Calculated properties

- TbBiTe3 (space group R-3m): r2SCAN+rVV10 (remark: 4f moments left out) net spin moment 0.00 μ_B/atom
- Fe3Cr5S12 (space group P-1): r2SCAN net spin moment 0.50 μ_B/atom
- CaPbTi2O6 (space group R3): r2SCAN+rVV10 net spin moment 0.00 μ_B/atom
- RaBiO2Br (space group Cmcm): r2SCAN+rVV10 net spin moment 0.00 μ_B/atom
- Zr4CoP (space group I422): r2SCAN net spin moment 0.00 μ_B/atom
- CsTl3F4 (space group Cmm2): r2SCAN net spin moment 0.00 μ_B/atom
- Hf2Ni3Be14 (space group R3m): r2SCAN net spin moment 0.00 μ_B/atom
- SrEuCo4As4 (space group Cmmm): r2SCAN net spin moment 1.01 μ_B/atom
- Ca3N2 (space group R-3c): r2SCAN net spin moment 0.00 μ_B/atom
- KNbVF6 (space group Pmmm): r2SCAN+U+rVV10 net spin moment 0.00 μ_B/atom
- NaNO3 (space group Cc): PBEsol net spin moment 0.00 μ_B/atom
- NbAs2 (space group C2/m): r2SCAN net spin moment 0.00 μ_B/atom
- LiMnF4 (space group P21/c): r2SCAN net spin moment 0.00 μ_B/atom
- LiCrF4 (space group P21/c): PBE net spin moment 0.50 μ_B/atom
- BaSnP (space group P4/nmm): r2SCAN net spin moment 0.00 μ_B/atom
- CaMgCu2As2 (space group R-3m): r2SCAN net spin moment 0.00 μ_B/atom
- Y2CH2 (space group P-3m1): PBE net spin moment 0.00 μ_B/atom
- CsAgO (space group Cmcm): PBEsol net spin moment 0.00 μ_B/atom
- CoO2H (space group Pa-3): r2SCAN+rVV10 net spin moment 0.00 μ_B/atom
- Pd2Tl (space group P63/mmc): r2SCAN net spin moment 0.00 μ_B/atom
- IrO3 (space group Pnma): r2SCAN+rVV10 net spin moment 0.00 μ_B/atom
- BiTeI (space group Pnma): vdW-DF3-opt2 net spin moment 0.00 μ_B/atom
- Eu3BiN (space group Pm-3m): r2SCAN+rVV10 net spin moment 4.20 μ_B/atom
- Rb2VF6 (space group C2/m): r2SCAN+U (remark: the magnetic order is undecided) net spin moment 0.11 μ_B/atom